{"formula": "Nb₂CAs MAX phase", "xc": "r2SCAN meta-GGA", "rms atomic displacement of niobium per Cartesian direction at 298 K [Å]": 0.055, "rms atomic displacement of carbon per Cartesian direction at 298 K [Å]": 0.065, "rms atomic displacement of arsenic per Cartesian direction at 298 K [Å]": 0.057}
{"formula": "ordered Hg₀.₅Cd₀.₅S", "sg": "I4̄2d", "xc": "r2SCAN+rVV10", "rms atomic displacement of mercury per Cartesian direction at 298 K [Å]": 0.186, "rms atomic displacement of cadmium per Cartesian direction at 298 K [Å]": 0.147, "rms atomic displacement of sulfur per Cartesian direction at 298 K [Å]": 0.134}
{"formula": "MnSO₄ (manganese sulfate)", "sg": "Pmn2₁", "xc": "r2SCAN+U", "rms atomic displacement of manganese per Cartesian direction at 298 K [Å]": 0.100, "rms atomic displacement of sulfur per Cartesian direction at 298 K [Å]": 0.083, "rms atomic displacement of oxygen per Cartesian direction at 298 K [Å]": 0.107}
{"formula": "ZnBe₃O₄", "sg": "I4̄2m", "xc": "r2SCAN meta-GGA", "rms atomic displacement of zinc per Cartesian direction at 298 K [Å]": 0.066, "rms atomic displacement of beryllium per Cartesian direction at 298 K [Å]": 0.069, "rms atomic displacement of oxygen per Cartesian direction at 298 K [Å]": 0.062}
{"formula": "beta-zinc diphosphide", "sg": "P2₁/c", "xc": "r2SCAN meta-GGA", "rms atomic displacement of zinc per Cartesian direction at 298 K [Å]": 0.091, "rms atomic displacement of phosphorus per Cartesian direction at 298 K [Å]": 0.080}
{"formula": "Cs3Ir2H9", "sg": "P63/mmc", "xc": "r2SCAN meta-GGA", "rms atomic displacement of cesium per Cartesian direction at 298 K [Å]": 0.168, "rms atomic displacement of iridium per Cartesian direction at 298 K [Å]": 0.136, "rms atomic displacement of hydrogen per Cartesian direction at 298 K [Å]": 0.203}
{"formula": "CsBa₂SnS₄Cl", "sg": "I4/mcm", "xc": "r2SCAN+rVV10", "rms atomic displacement of cesium per Cartesian direction at 298 K [Å]": 0.132, "rms atomic displacement of barium per Cartesian direction at 298 K [Å]": 0.108, "rms atomic displacement of tin per Cartesian direction at 298 K [Å]": 0.096, "rms atomic displacement of sulfur per Cartesian direction at 298 K [Å]": 0.122, "rms atomic displacement of chlorine per Cartesian direction at 298 K [Å]": 0.127}
{"formula": "La2CoPtO6", "sg": "P21/c", "xc": "r2SCAN+U", "rms atomic displacement of lanthanum per Cartesian direction at 298 K [Å]": 0.076, "rms atomic displacement of cobalt per Cartesian direction at 298 K [Å]": 0.071, "rms atomic displacement of platinum per Cartesian direction at 298 K [Å]": 0.057, "rms atomic displacement of oxygen per Cartesian direction at 298 K [Å]": 0.087}
{"formula": "Cs₂RbAs₂Cl₉", "sg": "P3̄m1", "xc": "r2SCAN+rVV10", "rms atomic displacement of cesium per Cartesian direction at 298 K [Å]": 0.160, "rms atomic displacement of rubidium per Cartesian direction at 298 K [Å]": 0.214, "rms atomic displacement of arsenic per Cartesian direction at 298 K [Å]": 0.129, "rms atomic displacement of chlorine per Cartesian direction at 298 K [Å]": 0.169}
{"formula": "LiLaO₂", "sg": "P2₁/c", "xc": "r2SCAN meta-GGA", "rms atomic displacement of lithium per Cartesian direction at 298 K [Å]": 0.120, "rms atomic displacement of lanthanum per Cartesian direction at 298 K [Å]": 0.070, "rms atomic displacement of oxygen per Cartesian direction at 298 K [Å]": 0.086}
{"formula": "Cd3Tl2Sb3", "sg": "C2/m", "xc": "r2SCAN+rVV10", "rms atomic displacement of cadmium per Cartesian direction at 298 K [Å]": 0.162, "rms atomic displacement of thallium per Cartesian direction at 298 K [Å]": 0.191, "rms atomic displacement of antimony per Cartesian direction at 298 K [Å]": 0.137}
{"formula": "cubic boron arsenide", "xc": "r2SCAN meta-GGA", "rms atomic displacement of boron per Cartesian direction at 298 K [Å]": 0.064, "rms atomic displacement of arsenic per Cartesian direction at 298 K [Å]": 0.054}